First-principles data

| compound | symmetry | system | theory | remark | result |
|---|---|---|---|---|---|
| CuV2Te4 | Pm | - | DFT-r2SCAN | metallic, and in good metals electrons carry most of the heat | bulk over shear modulus 2.16; longitudinal sound speed 3.58 km/s; transverse sound speed 1.92 km/s; mean sound speed 2.14 km/s; Debye temperature 218 K; minimum lattice thermal conductivity 0.48 W/(m K) |
| amorphous Fe77Ni9B14 | - | - | DFT-r2SCAN | a learned potential made the glass | density 7.551 g/cm³; mean coordination 12.365; mean bond length 2.502 Å; formation energy 0.053 eV/atom |
| ordered Mg0.25Zn0.75S | I-42m | electrons | r2SCAN + spin-orbit coupling | - | Seebeck coefficient at 600 K (doping 1e+18 per cm³) -391 μV/K; Seebeck coefficient at 600 K (doping 1e+19 per cm³) -202 μV/K; Seebeck coefficient at 600 K (doping 1e+20 per cm³) -66 μV/K |
| Y2PtAl6Ge4 | R-3m | - | DFT-r2SCAN | - | resistivity times mean free path along worst axis 112 ×10⁻¹⁶ Ω m² |
| NaLaOsH6 | F-43m | - | DFT-r2SCAN | - | formation energy -0.6 eV per atom |
| V5GaAl2 | I4/mmm | - | DFT-r2SCAN | - | formation energy -0.2 eV per atom |
| Mg4Rh2Cu | R-3m | - | DFT-r2SCAN | - | mean Bader basin volume (Mg) 6.5 Å³; mean Bader basin volume (Rh) 36.2 Å³; mean Bader basin volume (Cu) 18.2 Å³ |
| La3AlGe3 | Imm2 | - | DFT-r2SCAN | - | electrons per atom (filled shells, La 5d) 2.2; band centre from the Fermi level (filled shells, La 5d) -1.86 eV; electrons per atom (filled shells, La 4f) 0.1; band centre from the Fermi level (filled shells, La 4f) -1.62 eV; electrons per atom (filled shells, Al 3p) 2.0; band centre from the Fermi level (filled shells, Al 3p) -3.16 eV |
| Cs2K2Zn4Sb3P | Cm | uniaxial strain ε = +0.8% along [001] | SevenNet-0+D3(BJ) (machine-learned potential) | - | volume 31 Å³ per atom |
| CaHf2ZrN4 | Imma | - | DFT-r2SCAN | - | resistivity times mean free path along worst axis 15.3 ×10⁻¹⁶ Ω m² |
| In2PbF4 | I4/mmm | sheet, layer count 2 | vdW-DF3-opt1 | - | cleavage energy 0.4 J/m² |
| AlTiTaO6 | P42nm | - | DFT-r2SCAN | - | mean Bader basin volume (Al) 3.3 Å³; mean Bader basin volume (Ti) 6.8 Å³; mean Bader basin volume (Ta) 8.9 Å³; mean Bader basin volume (O) 12.3 Å³ |
| Hf3ZnIn2 | P4/mmm | - | DFT-r2SCAN | - | states at Fermi level with spin-orbit coupling 0.55 per eV per atom |
| YMg2Si2 | I4/mmm | - | DFT-r2SCAN | - | formation energy -0.4 eV per atom |
| CuNi2O4 | P-1 | - | DFT-r2SCAN | - | volume 10 Å³ per atom |
| Mn3Fe13 | Amm2 | - | PBEsol+DMFT at 600 K with a fixed double counting | - | magnetic ions' share of the states at the poorer edge of the gap by DMFT, taken as 0 if there is no gap or a wide band sets it 0.00 %; mean lasting moment of the Mn atoms by DMFT 2.86 μB |